Computed values

r2SCAN+U run on SnVO4 [I41md] finished: net magnetic moment μ = 0.0 μB/atom
SCAN+rVV10 run on cubic intermetallic ZrCr2 [Fd-3m], cell parameters taken from TaCr2 finished: net magnetic moment μ = 0.0 μB/atom
PBEsol run on tetragonal intermetallic FeCo4In5 [P4/mmm], uniaxial strain ε = +1.6% along [110] finished: net magnetic moment μ = 0.3 μB/atom
HSE06 run on monoclinic manganese platinum selenide (MnPt2Se6) [C2/m], ferromagnetic configuration finished: net magnetic moment μ = 0.3 μB/atom
r2SCAN+U run on triclinic MnP2O7 [P-1] finished: net magnetic moment μ = 0.3 μB/atom
r2SCAN+U run on monoclinic strontium magnesium vanadium oxide (Sr8MgV3O16) [C2/m] finished: net magnetic moment μ = 0.0 μB/atom
r2SCAN run on 8H-ZnS finished: net magnetic moment μ = 0.0 μB/atom
r2SCAN+U+rVV10 run on K2NaVBr6 [Fm-3m] finished: net magnetic moment μ = 0.0 μB/atom
r2SCAN run on hexagonal intermetallic Zr3Ta3FeGa2 [P-62m] finished: net magnetic moment μ = 0.0 μB/atom
r2SCAN run on hexagonal calcium scandium oxide (CaSc2O4) [P-6] finished: net magnetic moment μ = 0.0 μB/atom
r2SCAN+rVV10 run on trigonal Y3P2Te [P-3m1] finished: net magnetic moment μ = 0.0 μB/atom
r2SCAN run on tetragonal intermetallic CoNiZnAl [P4mm] finished: net magnetic moment μ = 0.0 μB/atom
r2SCAN run on Cs3K2PuF9 [P-3m1] finished: net magnetic moment μ = 0.3 μB/atom
r2SCAN+rVV10 run on zinc-blende RuC finished: net magnetic moment μ = 0.0 μB/atom
r2SCAN+rVV10 run on monoclinic rubidium calcium uranium sulfide (Rb3Ca2US6) [C2/m] finished: net magnetic moment μ = 0.1 μB/atom
r2SCAN run on orthorhombic yttrium germanide (YGe3) [Cmcm] finished: net magnetic moment μ = 0.0 μB/atom
r2SCAN-L run on orthorhombic intermetallic FeCoPtPd [Pmmm] finished: net magnetic moment μ = 1.4 μB/atom
PBEsol run on orthorhombic intermetallic RuAg6IrPd [Imm2] finished: net magnetic moment μ = 0.3 μB/atom
r2SCAN run on Ca4GdO(BO3)3 [Cm] finished: net magnetic moment μ = 0.0 μB/atom
r2SCAN+rVV10 run on red bronze KMo3O9 finished: net magnetic moment μ = 0.0 μB/atom
r2SCAN run on Mn2Co2Al7 [C2/m] finished: net magnetic moment μ = 0.0 μB/atom
r2SCAN run on orthorhombic Mg2AsN3 [Cmc2_1] finished: net magnetic moment μ = 0.0 μB/atom
r2SCAN+U run on monoclinic Ra2Cu(PO4)2 [C2/m] finished: net magnetic moment μ = 0.0 μB/atom
r2SCAN+SOC run on trigonal barium nickel fluoride (Ba2NiF6) [P-3m1] finished: net magnetic moment μ = 0.2 μB/atom